DFT results

| crystal | space group | theory | result |
|---|---|---|---|
| AuO₂Y | #166 | r2SCAN meta-GGA | calculated density 8.00 g/cm3; signed distance to the hull of all other phases (positive above) 60 meV atom⁻¹; cohesive energy of the solid 5.75 eV per atom |
| Al₂Mo₉Si | #131 | r2SCAN meta-GGA | calculated density 8.76 g/cm3; signed distance to the hull of all other phases (positive above) 2 meV atom⁻¹; cohesive energy of the solid 5.49 eV per atom; electronic density of states at the Fermi level N(EF) 0.52 per eV per atom |
| CoGaTh | #189 | r2SCAN meta-GGA | calculated density 10.77 g/cm3; signed distance to the hull of all other phases (positive above) 25 meV atom⁻¹; cohesive energy of the solid 4.95 eV per atom; electronic density of states at the Fermi level N(EF) 0.66 per eV per atom |
| NaZrTcH6 | F-43m | DFT-LDA | calculated density 4.98 g/cm3 |